* (11-20) rhombohedral LuCuO2 surface in R-3m, No. 166, LuCuO2 termination above LuCuO2: r²SCAN perpendicular relaxation of the outermost lutetium atoms away from the slab's central plane -0.19 Å, perpendicular relaxation of the outermost oxygen atoms away from the slab's central plane -0.10 Å, perpendicular relaxation of the outermost copper atoms away from the slab's central plane -0.16 Å
* tetragonal K2CdSiTe4 in I-42m, No. 121, strained +1.2% in shear between [110] and [001]: WC strain energy 0.116 meV per atom, tangential stress 0.096 GPa